{"compound": "AlSiSe", "space_group": "R-3m", "method": "hybrid DFT (HSE06)", "computed smallest direct gap [eV]": 2.345}
{"compound": "beta-Si3N4", "space_group": "P63/m", "system": "germanium dopant on a silicon site neighboring a carbon dopant on a silicon site (Ge_Si–C_Si)", "method": "DFT (r2SCAN)", "lowest energy found relative to the nearest pair (charge 0, 3.89 Å apart) [eV]": 0.18}
{"compound": "Ti3Bi2Sm2O12", "space_group": "I4/mmm", "method": "DFT (r2SCAN)", "remark": "4f moments left out", "net moment [μB per atom]": 0.00}
{"compound": "Ni4Zr3Si2", "space_group": "P-62m", "method": "PET-OMat-S (machine-learned potential)", "elastic constant C44 [GPa]": 103.9, "Poisson's ratio (Hill average)": 0.292, "longitudinal speed of sound in a polycrystal [km/s]": 6.095, "transverse speed of sound in a polycrystal [km/s]": 3.305, "elastic Debye temperature [K]": 446.5}
{"compound": "thiospinel Cr2CuS4", "method": "DFT (r2SCAN)", "net moment [μB per atom]": 0.73, "experiment": "saturation moment per atom 0.654 μB (normal spinel)"}
{"compound": "SrCaN2", "space_group": "C2/m", "system": "at 300 K", "method": "DFT (r2SCAN)", "cubic forces at classical thermal displacements percent of harmonic": 19, "four phonon percent of heat carrying phonons scattering": 5}
{"compound": "FeMnYB2", "space_group": "I-4m2", "method": "DFT (r2SCAN)", "mean Bader charge (Y) [e]": 1.77, "mean Bader charge (Mn) [e]": 0.39, "mean Bader charge (Fe) [e]": 0.09, "mean Bader charge (B) [e]": -1.13}
{"compound": "IrLaSbO", "space_group": "P4/nmm", "method": "DFT (r2SCAN)", "interband ε2 (0.5 eV)": 0.31, "interband ε2 (0.75 eV)": 3.2, "interband ε2 (1 eV)": 6.4, "interband ε2 (1.25 eV)": 8.5, "interband ε2 (1.5 eV)": 6.9, "interband ε2 (2 eV)": 12}